DFT results

r²SCAN predicts that Mg2Al3TiS8 (magnesium aluminum titanium sulfide) [R-3m, rhombohedral] has a compression modulus of 86 GPa. r²SCAN gives MgCr6Ge6 (magnesium chromium germanide) [Amm2, orthorhombic] a shortest Cr–Cr distance of 2.54 Å, a shortest Cr–Ge bond length of 2.55 Å, a shortest Ge–Ge distance of 2.66 Å and a shortest Mg–Ge bond length of 2.78 Å.